Crystal & Space group & Functional & Result \\
\hline
FeB-type SiZr & - & r2SCAN & S11 at 0 K 5.48 1/TPa; S22 at 0 K 5.16 1/TPa; S33 at 0 K 3.69 1/TPa; S12 at 0 K -2.12 1/TPa; S13 at 0 K -0.89 1/TPa; S23 at 0 K -0.73 1/TPa \\
hexagonal GaTe & P63/mmc & r²SCAN+rVV10 & elastic compliance sum S11 + S12 at 0 K 10.4 1/TPa; S13 at 0 K -2.91 1/TPa; S33 at 0 K 35.9 1/TPa \\